DFT results

DFT-r2SCAN run on La3Y13O24 (C2) finished: static εr = 13.8
DFT-HSE06 run on Ti4N (Cmmm, no. 65) finished: bulk modulus = 163 GPa
PET-OMAD-S (machine-learned potential) run on In3Ga2P4Sb (R3m, no. 160), (0001) in-plane biaxial strain of +1.6%, no out-of-plane cell relaxation (remark: without LO-TO splitting) finished: highest phonon wavenumber at q = 0 (without LO–TO splitting) = 340 1/cm
PBEsol+DMFT run on CrSi2 (Fddd, no. 70) finished: largest screened d-shell local moment in the paramagnetic phase = 0.028 μ_B, largest equal-time local magnetic moment of any d shell = 1.818 μ_B
r2SCAN with HSE06 band edges run on AlTaO4 (C2/m, no. 12), V(O), 4i site at (0.14, 0, 0.03) (remark: further charges may be stable) finished: (2+/+) thermodynamic transition level above the valence band edge = 3.87 eV, (2+/+) thermodynamic transition level below the conduction band edge = 1.88 eV, (+/0) thermodynamic transition level above the valence band edge = 4.20 eV, (+/0) thermodynamic transition level below the conduction band edge = 1.54 eV, (0/-) thermodynamic transition level above the valence band edge = 5.10 eV, (0/-) thermodynamic transition level below the conduction band edge = 0.65 eV
DFT-HSE06 run on Ca4(CN2)N2(101) slab (Pnma, no. 62), Ca termination above N, N (out of CN), Ca, C (out of CN) and N, from the bulk band edges finished: surface ionisation energy = 3.16 eV
DFT-r2SCAN run on VPt (P4/mmm, no. 123) finished: unscreened Drude ħω_p = 4.88 eV, minimum Drude plasma frequency over polarization directions = 4.61 eV, lowest plasmon energy = 12.21 eV, total solar absorptance of an opaque surface = 39 %, light transmittance τv of a 10 nm layer = 11 %, hyperbolic window width = 0.00 eV
DFT-r2SCAN run on Ca2Cu2As3 (Cmcm, no. 63) finished: mean imaginary dielectric constant ε₂ due to interband transitions at wavelengths of 800 to 2500 nm = 13
r2SCAN shifted to the HSE06 gap run on Ra3Am2O5Te (Pmmm) finished: na(589 nm) = 2.16, refractive index at 589 nm for light polarized along b = 2.14, n (E ∥ c, λ = 589 nm) = 2.21
r2SCAN+rVV10 shifted to the HSE06 gap run on C9H19O4PSi (P21, no. 4) finished: long-wavelength index of refraction = 1.59, optical dielectric constant = 2.54, n at 589 nm = 1.61, long-wavelength Δn = 0.119, Δn(589 nm) = 0.132, Abbe number (νd) = 48
DFT-r2SCAN run on LaPd2F8 (C2/m, no. 12) finished: average Bader volume of La = 18.2 Å^3, average Bader volume of Pd = 13.7 Å^3, average Bader volume of F = 14.7 Å^3
r2SCAN+rVV10 run on Ag4IBr2Cl (I-42m, no. 121) finished: DOS effective mass md* of the conduction band = 0.24 m_e, effective DOS Nc (T = 300 K) = 3e+18 cm⁻³, energy offset of the second conduction band from the first = 2.84 eV, hole eff. mass = 1.3 m_e, valence-band density-of-states effective mass = 2.4 m_e, hole effective density of states (Nv) at 300 K = 9.1e+19 cm⁻³
DFT-HSE06 run on RbMoSbO6 (Ima2, no. 46) finished: calculated minimum direct band gap = 3.95 eV, calculated SOC-corrected band gap = 3.91 eV
DFT-r2SCAN run on HfZr5C6 (P6/mmm, no. 191) finished: mass density = 7.194 g/cm³, mean nearest-neighbor separation = 2.345 Å, unit-cell parameter a = 5.220 Å, unit-cell parameter c = 6.912 Å, ⟨dNN⟩ (C site, 5-fold coordination) = 2.356 Å
r2SCAN + spin-orbit coupling run on CsCl-type SrS, holes in the valence band finished: maximum power factor divided by relaxation time at 600 K with a Seebeck coefficient magnitude of at least 100 μV/K = 41 ×10¹⁰ W/(m K² s)
r2SCAN+rVV10 run on fcc Pt(100) on a tetragonal SrMoO4(001) substrate (remark: this method failed a lab check: work of separation) finished: ideal work of separation (W_sep) = 0.849 J m⁻²
DFT-r2SCAN run on Rb4BaGe3O9 (C2) finished: E_above_hull = 0.0 meV atom⁻¹, atomisation energy per atom = 4.57 eV atom⁻¹, mass density = 4.46 g/cm³
r2SCAN+rVV10 run on AgPu2S4 (Fd-3m, no. 227) finished: calculated SOC-corrected band gap = 0.00 eV
r2SCAN+U run on FeV2O6 (C2/c, no. 15) finished: elastic stiffness C11 = 112 GPa, elastic stiffness C12 = 49.0 GPa, elastic stiffness C13 = 44.4 GPa, elastic stiffness C22 = 86.9 GPa, elastic stiffness C23 = 36.6 GPa, elastic stiffness C33 = 112 GPa
r2SCAN+U run on TiGeMoO6 (Pmn21, no. 31) finished: mean atomic volume = 10.4 Å³/atom
DFT-r2SCAN run on Ba3ScIn4 (P4/mmm, no. 123) finished: bulk modulus = 32 GPa
DFT-r2SCAN run on TlSmW2O8 (C2/c, no. 15) finished: elastic stiffness C11 = 136 GPa, elastic stiffness C12 = 72.3 GPa, elastic stiffness C13 = 70.9 GPa, elastic stiffness C22 = 177 GPa, elastic stiffness C23 = 92.5 GPa, elastic stiffness C33 = 166 GPa
DFT-r2SCAN run on Sc3Cu2 (P4/mmm) finished: volume scaling exponent of the magnetic moment = -0.61, modulus of hydrostatic compression = 81.5 GPa
r2SCAN+rVV10 run on La3PtSb (Pnma, no. 62) finished: N_5d(EF) of La in states/(eV·La atom) = 0.83, N_4f(EF) of La in states/(eV·La atom) = 0.080, N_5d(EF) of Pt in states/(eV·Pt atom) = 0.087, N_5s(EF) of Sb in states/(eV·Sb atom) = 0.013, N_5p(EF) of Sb in states/(eV·Sb atom) = 0.090